Calculated properties

crystal  space group  functional  result
PdAuAgIn  P4$_2$/mmc, #131  OFR2  cell volume (Z = 2) 136.3 Å³; volume per atom 17.04 Å³
BaSr3Ni4Si4  I4mm  HSE06  conventional cell volume 587.5 Å³; number of formula units Z 2
Rh$_{20}$As$_3$P$_8$  P4/mmm, #123  r2SCAN  unit cell volume 463.1 Å³; number of formula units Z 1
germanium  -  r²SCAN+rVV10  cell volume V (8 atoms) 181.0 Å³
Pd$_2$GaSb  Pmn2$_1$, #31  PBEsol  unit cell volume (8 atoms) 139.4 Å³
CsNaS  P4/nmm, #129  r²SCAN+D3(BJ)  unit cell volume (Z = 2) 177.5 Å³; volume per atom 29.59 Å³
sodium monosulfide  P3m1, #156  r2SCAN  volume of the conventional unit cell 340.2 Å³; number of formula units Z 5; volume per atom 22.68 Å³
magnesium titanium trioxide  Cm, #8  MACE-MPA-0 (machine-learned potential)  cell volume V (Z = 4) 204.6 Å³; volume per atom 10.23 Å³
BaZnSe$_2$  Pnma, #62  HSE06  cell volume V 474.1 Å³; number of formula units Z 4
L12 Ni3Ge  Pm-3m  HSE06  unit cell volume 43.95 Å³; number of atoms in the cell 4; volume per atom 10.99 Å³
SnWMoS$_6$  Cm, #8  MACE-MPA-0+D3(BJ) (machine-learned potential)  cell volume (18 atoms) 351.8 Å³
MgNi2H3  Cmce  r²SCANh  unit cell volume (Z = 4) 180.2 Å³; volume per atom 7.510 Å³